DFT results

According to r2SCAN+rVV10 shifted to the HSE06 gap, Tl3IBrF (P21/m) has a direct absorption onset at α = 1 μm⁻¹ of 3.36 eV, a calculated blueshift of the absorption onset from the bandgap of 0.15 eV, a direct absorption onset at α = 10 μm⁻¹ of 3.56 eV, an α_dir(589 nm) of 0.00 per μm and a η_max of an ideal 0.5 μm thick solar cell (direct transitions only) of 2.0 %.
According to r2SCAN + SOC, electrons in ScAlO3 perovskite (Pnma) has a Seebeck coefficient at 300 K and a carrier concentration of 1e+18 cm⁻³ of -728 μV/K, a Seebeck coefficient at 300 K and a carrier concentration of 1e+19 cm⁻³ of -530 μV/K, a Seebeck coefficient at 300 K and a carrier concentration of 1e+20 cm⁻³ of -332 μV/K and a Seebeck coefficient at 300 K and a carrier concentration of 1e+21 cm⁻³ of -138 μV/K.
According to r²SCAN, Ir2ZnGa (P4/mmm) (remark: metallic, and in good metals electrons carry most of the heat) has an electronic thermal conductivity κe at 300 K estimated using the Wiedemann-Franz law of 240 W/(m·K), a bulk-to-shear modulus ratio of 2.23, a longitudinal sound velocity of 4.95 km s⁻¹, a S-wave velocity VS of 2.62 km s⁻¹, an average sound velocity of 2.93 km s⁻¹, a θD of 365 K and a minimum lattice thermal conductivity of 0.99 W/(m·K).
According to r²SCAN, NaBa4B10O18ClF2 (P21/c) has a shortest B–O bond length of 1.35 angstrom, a shortest Na–F bond length of 2.26 angstrom, a shortest Ba–F bond length of 2.61 angstrom, a shortest Ba–O bond length of 2.65 angstrom and a shortest Ba–Cl bond length of 3.25 angstrom.
At the r²SCAN level, SrTi2O5 (C2) shows an incompressibility of 158 GPa.
According to PBE0, Zn2HfO4 (Cmmm) (remark: without LO-TO splitting) has an ω_max(Γ) of 698 cm⁻¹.
At the r²SCAN level, GaTaO4 (Pna21) shows an electron band mass of 1.40 m0.
At the dielectric-dependent PBE0 level, amorphous Ge0.9Al0.1O1.95 on InAs (remark: a learned potential made the glass; this method failed its lab check) shows a calculated band gap of the dielectric of 6.755 eV.
At the r²SCAN level, BaCaF5 (Pmmm) shows a mean atoms-in-molecules (AIM) charge on Ba of 1.74 e, a mean atoms-in-molecules (AIM) charge on Ca of 1.71 e and a mean atoms-in-molecules (AIM) charge on F of -0.69 e.
At the r2SCAN shifted to the HSE06 gap level, YTaO4 (P21/c) shows a direct absorption onset at α = 1 μm⁻¹ of 4.96 eV, a calculated blueshift of the absorption onset from the bandgap of 0.66 eV, a direct absorption onset at α = 10 μm⁻¹ of 5.27 eV, an α_dir(589 nm) of 0.00 per μm and a η_max of an ideal 0.5 μm thick solar cell (direct transitions only) of 0.0 %.
At the r2SCAN+U level, BaMnMo2O8 (R-3) shows an electron effective mass for density of states calculations of 10 m0, a NC (300 K) of 7.9e+20 cm⁻³, a ΔE to next CB (same spin) of 0.00 eV, a hole mass of 12 m0, a hole DOS effective mass of 9.9 m0 and a NV (300 K) of 7.9e+20 cm⁻³.
At the rev-vdW-DF2 level, hexagonal CrH (P63/mmc) shows a Cr spin moment of 0.00 μ_B.
According to r2SCAN+rVV10, C10H8Cl4N2Zn (P-1) has a convex hull distance ΔE_hull of 294 meV per atom, a crystal binding energy relative to isolated atoms of 4.71 eV/atom and a mass per unit volume of 1.90 g cm⁻³.
According to r²SCAN, Sr2Zn3Ga (Cm) has an elastic stiffness C11 of 62.2 GPa, an elastic stiffness C12 of 28.8 GPa, an elastic stiffness C13 of 18.7 GPa, an elastic stiffness C22 of 95.3 GPa, an elastic stiffness C23 of 27.1 GPa and an elastic stiffness C33 of 64.0 GPa.
At the r²SCAN level, Ba3Rh7B2 (R-3m) shows a shear modulus G of 42 GPa and an elastic modulus of 112 GPa.
According to r²SCAN, LaSc5Zn4 (P4/mmm) has an interband imaginary permittivity ε″ at 3 eV of 9.8 and an interband imaginary permittivity ε″ at 5 eV of 6.2.
At the r²SCAN level, CaLa3Ir8 (R3m) shows a volume per atom of 18.8 Å3/atom.
According to r²SCAN, K2LiV5O14·5H2O (P-1) has an electron effective mass for density of states calculations of 20 m0, a NC (300 K) of 2.3e+21 cm⁻³, a splitting between the lowest and second-lowest conduction bands of 0.07 eV, a hole DOS effective mass of 20 m0, a NV (300 K) of 2.2e+21 cm⁻³ and a ΔE(VB1–VB2) of 0.00 eV.
At the r²SCAN level, the (01-12) surface of AlGe2Si2As (P3m1) (remark: may be polar) shows a surface formation energy of 1.32 J/m2.
According to HSE, La3In2Ga (P-3m1) has a density of states within about 0.2 eV of the Fermi energy of 0.334 states/eV per atom, a G_VRH of 27.98 GPa, a VRH Young's modulus of 71.32 GPa, an elastic stiffness constant C11 of 100.1 GPa, an elastic stiffness constant C12 of 34.07 GPa and an elastic stiffness constant C13 of 22.92 GPa.
At the r²SCAN level, Na4TeO5 (P-1) shows a convex hull distance ΔE_hull of 0.0 meV per atom, a crystal binding energy relative to isolated atoms of 3.78 eV/atom, a mass per unit volume of 4.10 g cm⁻³ and a spin-orbit-corrected formation energy per atom of -1.692 eV/atom.
According to r²SCAN, Y6As2TeS3 (C2/m) has an absorption cross section per unit volume of a small sphere in water from 400 to 700 nm of 19 μm²/μm³ and an absorption cross section per unit volume of a small sphere in water from 700 to 1350 nm of 21 μm²/μm³.
According to TM, Mg2PH (R-3m) has an enthalpy of formation of -0.41 eV/atom.
As measured, Na3ScF6 (β, P21/c) has a refractive index of 1.368 (at 589 nm, in the basal plane). According to HSE06+BSE, Na3ScF6 (Fm-3m) has a lowest direct exciton binding energy of 2.106 eV, a lowest optically allowed excitonic transition energy of 5.979 eV, an onset energy of strong light absorption (abs. coeff. 10/μm) of 6.191 eV, a power reflection coefficient at 589 nm of 3.769 % and a refractive index at 589 nm of 1.482.
At the PET-OMat-S (machine-learned potential) level, Cd3HgS4 (Amm2) shows a volume per atom of 26.3 Å3/atom.
According to GGA-PBEsol, Ti2Pt2GeSi (R3m) has a θD from elastic constants of 347.9 K.
According to r²SCAN, Ga2Al3 (R-3m) has an enthalpy of formation of 0.04 eV/atom.
According to r²SCAN, Sr2PtScO6 (Fm-3m) has a calculated band-gap energy of 0.00 eV.
According to r²SCAN, Nb7Fe6 (R-3m) has a volume per atom of 15.1 Å3/atom.
At the r²SCAN level, Y6Ge3Se2S (C2/m) shows a plasma energy ħω_p of 2.03 eV, a vF,rms of 5.30 ×10⁵ m/s, a ρ0λ product of 66.5 ×10⁻¹⁶ Ω m², a minimum unscreened plasma frequency of 1.82 eV, a maximum plasma energy ħω_p of 2.18 eV and a figure of merit ρλ along the optimal transport axis of 58.4 ×10⁻¹⁶ Ω m².
According to LDA, Ge2N2O (Imm2) ((001) biaxial strain, ε = +0.8%) has a calculated Eg^dir of 3.052 eV.
At the r2SCAN+rVV10 level, KCuS (I4/mmm) shows a volume per atom of 29.2 Å3/atom.